ScInTeSe (Pm) (1 + 1 superlattice) was studied in PBEsol, where its average distance from Te to its 3 nearest neighbors equals 2.917 Å and its average distance from Se to its 3 nearest neighbors equals 2.695 Å.